First-principles data

r²SCAN+U gives Cu3FeO6 (Cmmm) a net magnetization of 0.00 μ_B/atom. SOGGA predicts that the (11-20) surface of CuFeSb (R3m) (4.1 Å film) has a work function of 4.44 eV. r²SCAN+rVV10 predicts that CsPbCuS2 (P2/c) has an energy separation ΔE to the next valence band of 0.50 eV. r²SCAN shifted to the HSE06 gap with spin–orbit coupling predicts that Bi2CuNbO6 (P21/c) has a n(0) of 2.56, a high-frequency dielectric constant of 6.56, a refractive index n (λ = 589 nm) of 2.80, a long-wavelength birefringence of 0.113, a refractive-index anisotropy at 589 nm of 0.153 and a direct absorption onset at α = 1 μm⁻¹ of 2.40 eV.